DFT results

Task: estimate the r²SCAN + SOC result for InRbTe2 (space group I4/mcm).
Answer: σa/τ (undoped, 600 K) 2.8e-05 ×10¹⁸ per Ω m s, σa/τ (undoped, 900 K) 0.0028 ×10¹⁸ per Ω m s, undoped conductivity σ along lattice vector c divided by scattering time τ at 600 K 3.4e-05 ×10¹⁸ per Ω m s and undoped conductivity σ along lattice vector c divided by scattering time τ at 900 K 0.0040 ×10¹⁸ per Ω m s

Task: estimate the r2SCAN meta-GGA result for ThTl3F7 (space group Cm).
Answer: splitting of the top two valence bands 0.03 eV

Q: What does r2SCAN meta-GGA give for the O_N defect in Al2GaInN4 (space group P-42c) (1 in 16)?
A: The calculated largest spacing between adjacent energy levels near the Fermi level is 2.210 eV and the calculated HOMO-LUMO energy gap ΔEHL is 0.000 eV.

Task: estimate the r²SCAN+rVV10 result for amorphous C-H (40 at.% H, balance C, density 2.467 g/cm³) (remark: a learned potential made the glass; the glass is under strong stress).
Answer: harmonic vibrational heat capacity per unit mass at 500 K 1.52 J/(g K) and harmonic vibrational heat capacity per unit mass at 600 K 1.80 J/(g K)

Task: estimate the r2SCAN meta-GGA result for Al8Au5La2Si2 (space group Cmmm).
Answer: unscreened Drude plasma energy 4.60 eV, minimum unscreened plasma energy over polarizations 2.91 eV, lowest plasmon energy 14.59 eV, plasmonic quality factor −ε1/ε2 at 633 nm 0.31, solar-weighted absorptance of an optically thick sample 39 % and light transmittance τv of a 10 nm layer 41 %

Q: What does HSE06 hybrid DFT give for PdZr2S4 (space group Cm)?
A: The calculated smallest direct gap is 1.16 eV and the calculated band gap including spin-orbit coupling is 1.10 eV.

Task: estimate the r2SCAN meta-GGA result for Ir3RuNi3 (space group P6_3/m).
Answer: magnetic moment 0.31 μB/atom

Q: What does r2SCAN meta-GGA give for Cu2YGe (space group Cmcm)?
A: The L* value is 77, the CIELAB a* is -1, the colour coordinate b* is 1 and the C* (CIELAB color) is 1.

Q: What does LAK give for scheelite LuNbO4 (space group I41/a) (remark: doubtful: it includes the strain energy of another functional's geometry)?
A: The formation enthalpy is -3.55 eV per atom.

Q: What does r2SCAN meta-GGA give for AcIr3Ge2 (space group P6/mmm)?
A: The formation enthalpy is -0.69 eV per atom.

Q: What does r²SCAN0 give for Pb7O4(BO3)Br3 (space group C2/c)?
A: The formation enthalpy is -1.45 eV per atom.

Q: What does HSE06 hybrid DFT give for a vacancy of Hf next to interstitial H in monoclinic HfO2 (space group P21/c)?
A: The metastable (−/2−) double acceptor level above the valence band is 2.03 eV, the metastable (−/2−) double acceptor level below the conduction band is 3.66 eV, the metastable (2−/3−) triple acceptor level above the valence band is 1.55 eV and the metastable (2−/3−) triple acceptor level below the conduction band is 4.14 eV.

Task: estimate the r2SCAN meta-GGA result for Cu6Sc5Y (space group Immm).
Answer: D(EF) 0.63 per eV per atom

Task: estimate the r2SCAN meta-GGA result for NbTaO5 (space group P2_1/c).
Answer: r²SCAN energy gap without spin-orbit interaction 3.13 eV

Q: What does r2SCAN meta-GGA give for Sn4Ga2In3 (space group C2/c)?
A: The ρλ along the worst axis is 30.0 ×10⁻¹⁶ Ω m².

Task: estimate the r²SCAN+rVV10 result for Cd5TeS4 (space group R3m) (at 300 K).
Answer: 50% quantile of the κL-weighted phonon frequency distribution for a 100 nm grain size 47 cm^-1 and 90% quantile of the κL-weighted phonon frequency distribution for a 100 nm grain size 104 cm^-1

Task: estimate the r²SCAN+rVV10 with HSE06 band edges result for the H_i defect in Ba4SeS3 (space group Cmmm).
Answer: (+/−) transition level above the valence band 1.93 eV and (+/−) transition level below the conduction band 1.06 eV

Task: estimate the r²SCAN with HSE06 band edges result for Ba on In's site in BaIn2O4 (space group P21/m) (site 2e at 0.35 0.25 0.87).
Answer: ZPL position for electron capture by a center of charge 0 2.53 eV, dFC (electron capture, initial charge state 0) 0.74 eV, mean phonon energy of the q → q − 1 electron-capture transition with q = 0 44 meV, lower limit on the Huang–Rhys factor for electron capture by a center of charge 0 16.7, classical barrier for nonradiative electron capture in the 0 charge state 1.09 eV and PL band maximum ħω_max for radiative capture of a CBM electron in charge state 0 1.79 eV

Task: estimate the HSE06 hybrid DFT result for the F_O defect in C9H7NO4Zn (space group C2/c) (site 8f at 0.06 0.1 0.57).
Answer: (+/0) donor level above the valence band 3.25 eV, (+/0) donor level below the conduction band 1.44 eV, (0/−) acceptor level above the valence band 4.59 eV and (0/−) acceptor level below the conduction band 0.10 eV

Task: estimate the r2SCAN meta-GGA result for CdZn(SCN)4 (space group I-4).
Answer: mean Bader atomic volume of cadmium 19.8 Å3, mean Bader atomic volume of zinc 11.2 Å3, mean Bader atomic volume of carbon 11.5 Å3, mean Bader atomic volume of nitrogen 20.4 Å3 and mean Bader atomic volume of sulfur 30.1 Å3

Task: estimate the HSE12s result for Mn3GaN (manganese gallium nitride) (space group P4/mmm) (remark: not the ground state).
Answer: calculated E_gap 0.00 eV

Task: estimate the r2SCAN meta-GGA result for In2Pt3Sc (space group Cmmm).
Answer: plasma frequency 4.03 eV, root-mean-square Fermi velocity 6.37 ×10⁵ m/s, product of resistivity and mean free path 21.0 ×10⁻¹⁶ Ω m², lowest plasma frequency ωp 2.15 eV, ħω_p (max) 5.77 eV and resistivity–mean free path product along the best axis 10.8 ×10⁻¹⁶ Ω m²

Task: estimate the r2SCAN meta-GGA result for YScIr2 (space group P4/mmm).
Answer: imaginary dielectric function ε2 (interband only) at 3 eV 7.8 and imaginary dielectric function ε2 (interband only) at 5 eV 15

Task: estimate the r2SCAN meta-GGA result for Hf2MgRb2O6 (space group R-3).
Answer: DOS effective mass md* of the conduction band 0.56 m_0, effective density of states in the conduction band at room temperature 1e+19 per cm³, energy separation between the two lowest conduction bands 1.25 eV, mh 3.5 m_0, hole DOS effective mass 15 m_0 and valence band effective density of states Nv at room temperature 1.4e+21 per cm³